Cu1 Pt1 Sc1 Sn1 (space group F-43m) by r²SCAN → volume 17 Å³ per atom
Mg3 Rh4 Zr1 (space group R-3m) by r²SCAN → volume 15 Å³ per atom
CaMg2Au4Al (space group R-3m) by r²SCAN → volume 19 Å³ per atom
Ni1 Tc3 (space group I4/mmm) by r²SCAN → volume 13 Å³ per atom
SrAl2SnS6 (space group C2/c) by r2SCAN+rVV10 → volume 23 Å³ per atom
TaRu3Al2 (space group Cmmm) by HSEsol → volume 14 Å³ per atom
Au1 Ba1 Sc1 Te3 (space group Cmcm), -0.8% biaxial strain in the (001) plane by HSE → volume 30 Å³ per atom
MgCd2O3 (space group P-3m1) by r²SCAN → volume 12 Å³ per atom